Calculated properties

CaRuO4 (I4_1/a, #88)
functional: vdW-DF-cx
highest spin magnetic moment among all atomic sites: 0.929 μB